compound	symmetry	theory	result
OTi2Zr	Cmmm, #65	BLYP	unit-cell volume (Z = 2) 123.7 Å³
Hf3LiRe2	Fd-3m, #227	DFT-r2SCAN	unit-cell volume 1687 Å³; number of atoms in the cell 96
Mg5O8Zn3	R3m, #160	PW91	unit-cell volume (hexagonal axes) 475.6 Å³; number of atoms in the cell 48
Cu2InGaO4	P-3m1	DFT (LDA)	unit-cell volume 96.56 Å³; number of formula units Z 1
B4NP3	R3m, #160	DFT-PBE	unit-cell volume (hexagonal axes) 249.1 Å³; number of atoms in the cell 24; volume per atom 10.38 Å³
LaZr2	Cmcm, #63	DFT-r2SCAN	unit-cell volume 332.6 Å³; number of atoms in the cell 12
AuCs3Cu2N6Zr3	C222, #21	MACE-MPA-0 (machine-learned potential)	unit-cell volume (Z = 2) 632.6 Å³; volume per atom 21.09 Å³
Fe3Al2Si4	Cmcm	vdW-DF-cx	unit-cell volume 442.4 Å³; number of formula units Z 4; volume per atom 12.29 Å³